DFT results

Formula	Space group	Method	Remark	Magnetic moment per formula unit [μB]
orthorhombic CrAg2O4	Pnma	DFT-r2SCAN	-	0.00
orthorhombic Cu3Ni5	Cmmm	r²SCAN+rVV10	-	2.79
rhombohedral GaLi7Si2	R-3m	DFT-r2SCAN	-	0.00
trigonal IrRhLaO6	P-31c	DFT-r2SCAN	-	0.00
hexagonal In3AgZr5	P63/mcm	DFT-r2SCAN	the magnetic order is undecided	0.00
K2EuGeSe5	P21/c	revPBE+D3	in its own antiferromagnetic order	0.00
cubic CdBa	Pm-3m	r²SCAN+rVV10	-	0.00
tetragonal OsAs2	I4/mcm	DFT-r2SCAN	-	0.00